Computed values

[GGA-PBEsol] Mg2ZnCdS4 [No. 82]: conventional cell volume = 354.7 Å³, number of formula units Z = 2
[r²SCAN] Y2O2(C2O4) [No. 12]: conventional cell volume (20 atoms) = 235.6 Å³, volume per atom = 11.78 Å³
[SCAN] OsSe2 [No. 58]: conventional cell volume = 109.0 Å³, number of atoms in the cell = 6
[HSE12+SOC] Cd2PdPtH8 [C2/m]: conventional cell volume (24 atoms) = 241.3 Å³
[GGA-PBEsol] RbNb2O5 [No. 65]: conventional cell volume = 201.3 Å³, number of formula units Z = 2
[GGA-PBE] ordered Sn0.25Ge0.75O2 [No. 47]: conventional cell volume = 126.0 Å³, number of atoms in the cell = 12
[DFT-LDA] AlIn2Se2S2 [No. 12]: conventional cell volume = 295.0 Å³, number of atoms in the cell = 14
[r²SCAN] HfTa5C5 [No. 8]: conventional cell volume = 268.6 Å³, number of formula units Z = 2, volume per atom = 12.21 Å³